## Pd₄ScBa₂Sb₃ in P4̄m2, no. 115, Mössbauer signal from 121Sb nuclei
r²SCAN results
mean IS (vs. InSb): 1.39 mm/s